Measured properties

- Er (apparent low-temperature linear term, magnetically ordered state): Sommerfeld coefficient (experimental) 9.1 mJ/(mol K²)
- CeInPt4 (extrapolated to 0 K): Sommerfeld coefficient (experimental) 2500.2 mJ/(mol K²)